formula & symmetry & theory & remark & mixing energy relative to Co2PtNi6 and Mn2PtNi6 in the C2/m structure [meV/atom] \\
\hline
MnCoPtNi6 & Cm & r²SCAN & doubtful: it includes the strain energy of another functional's geometry & 2.708 \\